DFT results

* CuBiOTe (P4/nmm, no. 129): PBE+D3 unit cell volume (Z = 2) 156.3 Å³
* WO2 (R3m, no. 160): LDA unit cell volume (hexagonal axes, Z = 3) 99.45 Å³
* NaCeTeSe (R3m, no. 160): r2SCAN+rVV10 unit cell volume (hexagonal axes) 364.0 Å³, number of formula units Z 3, volume per atom 30.33 Å³
* AgNbSeS (R-3m, no. 166): r2SCAN+rVV10 unit cell volume (hexagonal axes) 465.4 Å³, number of atoms in the cell 24, volume per atom 19.39 Å³